tetragonal TiRhPt$_{6}$ intermetallic in P4/mmm, No. 123 | r²SCAN | EFG V$_{zz}$ (Ti): -0.81 ×10²¹ V/m² | EFG asymmetry parameter η at the Ti site: 0.00 | Ti quadrupolar coupling magnitude: 4.82 MHz | max. NQR freq. (Ti): 1.03 MHz | EFG V$_{zz}$ (Rh): -1.29 ×10²¹ V/m² | EFG asymmetry parameter η at the Rh site: 0.00